According to PET-MAD-S 1.6+D3(BJ) (machine-learned potential), Bi4Se4I3Cl (space group Cm) has a conventional cell volume of 801.3 Å³, a number of atoms in the cell of 24 and a volume per atom of 33.39 Å³.
According to r2SCAN, In3Ga2Sb5 (space group P4/mmm) has a unit-cell volume of 261.5 Å³ and a number of formula units Z of 1.
At the r²SCAN+rVV10 level, C22H30N12O8Zn (space group P-1) shows a unit-cell volume (Z = 1) of 644.6 Å³.
At the r²SCAN+U level, CuCo3O4 (space group C2/m) shows a cell volume V (16 atoms) of 155.5 Å³ and a volume per atom of 9.720 Å³.
At the r²SCAN+rVV10 level, PbSn2F6 (space group P-1) shows a unit cell volume of 153.6 Å³, a number of formula units Z of 1 and a volume per atom of 17.07 Å³.
According to PBE, Mg2SSe (space group P-4m2) has a conventional cell volume of 99.62 Å³ and a number of formula units Z of 1.
According to PBEsol, Co4NiPtGa6 (space group I4/mmm) has a unit cell volume of 290.4 Å³, a number of formula units Z of 2 and a volume per atom of 12.10 Å³.
At the r2SCAN level, BaAg2SiS4 (space group I-42m) shows a volume of the conventional unit cell (16 atoms) of 369.1 Å³.